LiSrAs (Pnma, orthorhombic) | HSE | calculated E_gap 1.71 eV
CsRbGeF6 (P3m1, trigonal) | HSE | calculated E_gap 8.44 eV
griceite (LiF) | PBEsol0 | calculated E_gap 12.11 eV; vs measured: band gap = 14.2 eV
Y2Zn2In (P4/mbm) | r²SCAN | calculated E_gap 0.00 eV